When Hg2TeO3 (Pma2) is measured, the density is 8.108 g/cm³ (magnolite, calculated from X-ray cell). Calculations on Hg2TeO3 (space group Pma2) with r²SCAN+rVV10 yield a hull distance of 46 meV atom⁻¹, an atomization energy per atom of 2.78 eV atom⁻¹, a ρ_calc of 8.21 g/cm³ and a heat of formation with spin-orbit effects included of -0.682 eV atom⁻¹. Calculations on LiLaTiO4 (space group P4/nmm) with r²SCAN yield a hull distance of 23 meV atom⁻¹, an atomization energy per atom of 6.39 eV atom⁻¹ and a ρ_calc of 4.98 g/cm³. Calculations on CsKNp2O7 (space group P4/mmm) with r²SCAN+U yield a hull distance of 35 meV atom⁻¹ and a ρ_calc of 6.53 g/cm³. With r²SCAN, we obtain for Hf3GeO8 (space group P-43m) a hull distance of 13 meV atom⁻¹, an atomization energy per atom of 7.11 eV atom⁻¹, a ρ_calc of 9.57 g/cm³ and a heat of formation with spin-orbit effects included of -3.297 eV atom⁻¹. Calculations on C19H16N2O (space group P-1) with r²SCAN+rVV10 yield a hull distance of 200 meV atom⁻¹, an atomization energy per atom of 5.20 eV atom⁻¹ and a ρ_calc of 1.36 g/cm³. Calculations on C4H8N2O2S (space group P-1) with r²SCAN+rVV10 yield a hull distance of 367 meV atom⁻¹, an atomization energy per atom of 4.15 eV atom⁻¹ and a ρ_calc of 1.59 g/cm³. With r²SCAN, we obtain for ScIn2AlO6 (space group R3) a hull distance of 64 meV atom⁻¹, an atomization energy per atom of 5.60 eV atom⁻¹ and a ρ_calc of 5.88 g/cm³. With r²SCAN+U, we obtain for K4CaMn3F12 (space group Im-3m) a hull distance of 12 meV atom⁻¹ and a ρ_calc of 3.19 g/cm³. Calculations on C7H5F2NO2 (space group P2_12_12_1) with r²SCAN+rVV10 yield a hull distance of 380 meV atom⁻¹, an atomization energy per atom of 5.00 eV atom⁻¹ and a ρ_calc of 1.75 g/cm³. Calculations on CuSiAsS (space group R3m) with r²SCAN yield a hull distance of 0.0 meV atom⁻¹, an atomization energy per atom of 3.95 eV atom⁻¹ and a ρ_calc of 4.34 g/cm³. With r²SCAN, we obtain for K2LaPrO4 (space group P2/m) (remark: 4f levels left out) a hull distance of 0.0 meV atom⁻¹ and a ρ_calc of 4.77 g/cm³. With r²SCAN+U, we obtain for Bi2CoSnO6 (space group P2_1/c) a hull distance of 50 meV atom⁻¹, a ρ_calc of 8.93 g/cm³ and a heat of formation with spin-orbit effects included of -1.390 eV atom⁻¹.